First-principles data

[r²SCAN+U] Sr3CaCuCo3O12 (space group Pm): cell volume (40 atoms) = 443.2 Å³